First-principles data

Within r²SCAN+rVV10 with HSE06 band edges, an aluminum-for-antimony substitution (Al_Sb) in monoclinic CsSbPo₂ in P2₁/c (in the growth that favours it most) is found to have a formation energy at the VBM for charge state +2 of 0.04 eV, a formation energy at the VBM for charge state +1 of 0.56 eV, a formation energy at the VBM for charge state 0 of 0.46 eV, a formation energy at the VBM for charge state -1 of 1.48 eV and a formation energy at the VBM for charge state -2 of 2.31 eV.
tetragonal SrMg₄Au₂ in P4₂/mnm was studied in r²SCAN, where its unscreened free-carrier plasma energy ħω_p equals 4.68 eV, its lowest unscreened intraband plasma energy over electric-field directions equals 4.17 eV, its first (lowest) plasmon energy equals 9.41 eV, its localised surface plasmon Q factor (−ε_1/ε_2) for 633 nm light equals 1.1, its fraction of incident sunlight absorbed by an opaque specimen equals 25 % and its fraction of daylight transmitted by a 10-nm-thick film equals 27 %.
Ca4Y4Mn3SnNb4O24 in P1 was studied in HSE, where its calculated band gap equals 2.45 eV.
Mg2BeSi3N6 in Cc was studied in r²SCAN, where its incompressibility equals 205 GPa.
Within r²SCAN, type-I clathrate Ba₄Au₃Ge₂₀ is found to have a C11 of 98.9 GPa, a C12 of 49.4 GPa and a C44 of 34.8 GPa.
shandite-type Ni₃Tl₂S₂ was studied in r²SCAN, where its shortest Ni–S bond length equals 2.15 Å and its shortest Ni–Tl bond length equals 2.74 Å.
Experimentally, TiAl3 (D0_22, I4/mmm) has a Young's modulus of 215.7 GPa. Experimentally, TiAl3 (tI8, I4/mmm) has a shear modulus of 93 GPa (polycrystal, average of single-crystal constants) and a bulk modulus of 105.6 GPa (polycrystal, average of single-crystal constants). Experimentally, TiAl3 (tetragonal, I4/mmm) has a density of 3.37 g/cm³. tetragonal TiAl₃ in I4/mmm was studied in r²SCAN, where its modulus of rigidity (G) equals 96.0 GPa, its Young's modulus equals 226 GPa, its Poisson's ratio equals 0.18, its mass density equals 3.43 g/cc, its B equals 116 GPa and its Ranganathan–Ostoja-Starzewski anisotropy index equals 0.19.
Ca2In9Sn in P4/mmm was studied in r²SCAN, where its spectral width of the hyperbolic regime equals 0.00 eV and its average imaginary part of the interband relative permittivity (800–2500 nm) equals 93.